DFT results

K3IrO5 in P3121 / DFT-r2SCAN / theoretical least direct gap 1.02 eV / theoretical band gap with spin-orbit coupling 0.86 eV
Ra2H2Te in I4/mmm / DFT-HSE06 / theoretical least direct gap 2.62 eV / theoretical band gap with spin-orbit coupling 2.29 eV / theoretical least direct gap with spin-orbit coupling 2.32 eV
BaAg2GeS4 in P3121 / DFT-HSE06 / theoretical least direct gap 2.53 eV
La2MgN2Cl2 in I4/mmm / DFT-HSE06 / theoretical least direct gap 2.11 eV / theoretical band gap with spin-orbit coupling 1.52 eV
Magnéli phase V9O17 / DFT-HSE06 / theoretical least direct gap 1.04 eV
YScSnSe4 in R3m / r2SCAN+rVV10 / theoretical least direct gap 1.32 eV
Sc2CrHfS6 in R3 / DFT-r2SCAN / theoretical least direct gap 0.43 eV / theoretical band gap with spin-orbit coupling 0.34 eV
NaSr2NdTi4O12 in P-42m / DFT-HSE06 (remark: 4f levels left out) / theoretical least direct gap 3.51 eV / theoretical band gap with spin-orbit coupling 3.47 eV
Sr2YMnS5 in Cmc21 / DFT-r2SCAN / theoretical least direct gap 0.28 eV
PbSiAs2 in I-42d / HSE06+D3 / theoretical least direct gap 0.47 eV / density 6.85 g/cm³
KZn2UCl8 in R-3 / DFT-HSE06 / theoretical least direct gap 3.23 eV
FrCdP in P4/nmm / DFT-HSE06 / theoretical least direct gap 1.04 eV / theoretical band gap with spin-orbit coupling 0.95 eV / theoretical least direct gap with spin-orbit coupling 0.97 eV